Computed values

Formula  Space group  Theory  net magnetic moment μ [μB/atom]
K2SiS3  C2/m, No. 12  r2SCAN+rVV10  0.00
SrAl2O4  P6322  r2SCAN  0.00
K2NiF6  Fm-3m  r2SCAN+rVV10  0.00
V2O5  Cc  r2SCAN  0.00
ZrMn2B2C  Cmmm, No. 65  PBE  0.00
K3FeO3  C2/m  r2SCAN+rVV10  0.00
Pb3GeS4  P213  r2SCAN+rVV10  0.00
CsNaSn2Se5  Cc, No. 9  r2SCAN+rVV10  0.00